r2SCAN meta-GGA gives a 2D slab of tungsten(IV) sulfide (ε_biax = -2% in plane) a calculated smallest direct gap of 2.225 eV.